| formula | space group | method | result |
|---|---|---|---|
| monoclinic ZnAl5 | P2/m, monoclinic | r²SCAN | cell volume V (6 atoms) 94.16 Å³; volume per atom 15.69 Å³ |
| cubic SnC2N4 | Pn-3m, cubic | BLYP | unit-cell volume 400.2 Å³; number of atoms in the cell 14; volume per atom 28.58 Å³ |
| hexagonal LuAgO2 | P63/mmc, hexagonal | r²SCAN | unit cell volume 125.6 Å³; number of formula units Z 2; volume per atom 15.70 Å³ |
| monoclinic MgSn7Nb8O28 | C2, monoclinic | r2SCANh | volume of the unit cell (88 atoms) 1254 Å³ |
| monoclinic ordered PbSnSe0.5TeS0.5 | Pm, monoclinic | PET-OMat-S (machine-learned potential) | unit cell volume 504.3 Å³; number of atoms in the cell 16 |
| TcCu48Ge7 | Pmm2 | r²SCAN | unit cell volume (Z = 1) 670.3 Å³ |
| tetragonal Mn2RhIr | P4/mmm, tetragonal | r²SCAN | unit cell volume 54.24 Å³; number of formula units Z 1 |
| trigonal HgSiNBi | P3m1, trigonal | MACE-MPA-0 (machine-learned potential) | volume of the unit cell 93.68 Å³; number of formula units Z 1 |
| orthorhombic CaBr2 | - | HSE06 | unit cell volume 202.3 Å³; number of atoms in the cell 6; volume per atom 33.72 Å³ |
| orthorhombic KNbB2O6 | Pmn21, orthorhombic | PBE0 | cell volume V (20 atoms) 275.2 Å³ |
| orthorhombic Rh2Pt | Immm, orthorhombic | r²SCAN | volume of the conventional unit cell (6 atoms) 85.44 Å³ |
| monoclinic Cs3Na2Ni2F12 | Cm, monoclinic | r2SCAN+U | unit-cell volume 654.0 Å³; number of atoms in the cell 38 |
| B6AlSb7 | Cm | PET-OMAD-S+D3(BJ) (machine-learned potential) | volume of the unit cell 521.3 Å³; number of atoms in the cell 28; volume per atom 18.62 Å³ |
| Ta2CoAl3 | R-3m | r²SCAN | conventional cell volume (hexagonal axes) 261.4 Å³; number of formula units Z 3 |
| monoclinic La6Ag2AuC | P21/c, monoclinic | r²SCAN | conventional cell volume (20 atoms) 601.0 Å³ |
| SnSTe | C2/m | rVV10 | unit cell volume (12 atoms) 352.5 Å³ |
| La3ZnSn2 | Cmcm | r2SCAN+rVV10 | cell volume V 734.6 Å³; number of formula units Z 4 |
| hexagonal ScZr | P-6m2, hexagonal | r²SCAN | unit cell volume (Z = 1) 47.92 Å³ |
| pyrite-type NiAs2 | Pa-3, cubic | PBE | unit cell volume 194.6 Å³; number of atoms in the cell 12; volume per atom 16.21 Å³ |
| trigonal MoSiGe | P3212, trigonal | BEEF-vdW | volume of the conventional unit cell (Z = 3) 129.9 Å³; volume per atom 14.44 Å³ |
| rhombohedral MgGeS3 | R-3, rhombohedral | PET-OMAD-S (machine-learned potential) | volume of the conventional unit cell (hexagonal axes, 30 atoms) 562.4 Å³ |
| monoclinic Mn2Au4Ag3 | C2/m, monoclinic | r²SCAN | unit cell volume (Z = 2) 304.8 Å³ |
| tetragonal CrO | P42/m, tetragonal | r2SCAN+U | cell volume V 176.8 Å³; number of formula units Z 8; volume per atom 11.05 Å³ |
| monoclinic Ge5SiN8 | Pm, monoclinic | PBE | volume of the unit cell 173.0 Å³; number of formula units Z 1 |